Calculations on trigonal silver fulminate (AgNCO) in R-3 (at 4 GPa) with r²SCAN yield a lowest optical phonon at the zone centre (negative if imaginary) of 28.24 cm⁻¹, a mean electronic relative permittivity of 3.898, a long-wavelength refractive index (mean over directions) of 1.974 and a birefringence (extraordinary less ordinary index) of 0.430.
With GGA-PBEsol, we obtain for Co4Pd in Immm a lowest optical phonon at the zone centre (negative if imaginary) of 109.5 cm⁻¹.
Calculations on MgLu3Y2 in P4/mmm with GGA-PBEsol yield a lowest optical phonon at the zone centre (negative if imaginary) of 46.13 cm⁻¹.
With GGA-PBEsol, we obtain for NiAg4Cu2 in I4/mmm a lowest optical phonon at the zone centre (negative if imaginary) of -38.97 cm⁻¹.
With r²SCAN+D3(BJ), we obtain for HSF in P212121 (remark: doubtful: it relaxed to a cell whose proportions differ from the given one's by over 8%) a lowest optical phonon at the zone centre (negative if imaginary) of 56.37 cm⁻¹.
With GGA-PBEsol, we obtain for LaMn2SiGeC in P4mm a lowest optical phonon at the zone centre (negative if imaginary) of 157.0 cm⁻¹.
With GGA-PBEsol, we obtain for Al3InSi2O10 in Pnn2 a lowest optical phonon at the zone centre (negative if imaginary) of -102.9 cm⁻¹, a mean electronic relative permittivity of 2.979 and a long-wavelength refractive index (mean over directions) of 1.726.
Calculations on C6HI2N3O6 in C2 with rVV10 yield a lowest optical phonon at the zone centre (negative if imaginary) of 42.99 cm⁻¹.
Calculations on MgZnSe2 in R-3m with GGA-PBEsol yield a lowest optical phonon at the zone centre (negative if imaginary) of 56.88 cm⁻¹.
Calculations on SnWMoSe6 in Cm (on the lattice of SnWMoS6) with r²SCAN+rVV10 yield a lowest optical phonon at the zone centre (negative if imaginary) of 48.02 cm⁻¹.
With GGA-PBEsol, we obtain for B4PAsSb2 in Pmm2 (at 4 GPa) a lowest optical phonon at the zone centre (negative if imaginary) of 107.8 cm⁻¹.
Calculations on Pb7Si in R3m with DFT-LDA yield a lowest optical phonon at the zone centre (negative if imaginary) of 17.72 cm⁻¹.